formula; space group; functional; conventional cell volume [Å³]; number of formula units Z
Co₂Ag₂AlAs (cobalt silver aluminum arsenide); P3m1; optB86b-vdW; 89.67; 1
SnSi₃ (tin silicide); P4̄m2; GFN1-xTB (tight binding); 70.62; 1